Within LDA, rocksalt HgTe (Fm3̄m) is found to have a unit cell volume of 210.2 Å³ and a number of atoms in the cell of 8. Within MACE-MPA-0 (machine-learned potential), GePb₄C₄Sn (Imm2) is found to have a unit cell volume of 407.9 Å³ and a number of atoms in the cell of 20. Hg3SeTe2 (Imm2) was studied in GGA-PBEsol, where its unit cell volume (12 atoms) equals 391.9 Å³. Within GGA-PBE, HfZrO₄ (Cmmm) is found to have a unit cell volume (12 atoms) of 154.7 Å³. Within revPBE, RbCu2VS4 (Ama2) is found to have a unit cell volume (32 atoms) of 818.6 Å³. Mn5Al8 (C2/m) was studied in r²SCAN, where its unit cell volume equals 362.4 Å³ and its number of formula units Z equals 2. Within r2SCAN+SOC, KRb₅Au₂Br₄ (C2/m) is found to have a unit cell volume of 981.3 Å³, a number of atoms in the cell of 24 and a volume per atom of 40.89 Å³. Within r²SCAN, Ti3TaAl2C2 (P3m1) is found to have a unit cell volume (Z = 1) of 111.4 Å³ and a volume per atom of 13.93 Å³. Within r2SCAN+rVV10, Cs₂SrCdI₆ (P2₁/c) is found to have a unit cell volume (Z = 2) of 894.0 Å³. ZrTiO₄ (P2/c) was studied in r²SCAN, where its unit cell volume equals 127.2 Å³ and its number of atoms in the cell equals 12. SnZn₃SSe₃ (Pmm2) was studied in PET-MAD-S 1.6 (machine-learned potential), where its unit cell volume (Z = 1) equals 198.1 Å³ and its volume per atom equals 24.76 Å³. Within OFR2, Cr3Si-type Mo₃Si is found to have a unit cell volume of 115.6 Å³, a number of atoms in the cell of 8 and a volume per atom of 14.45 Å³.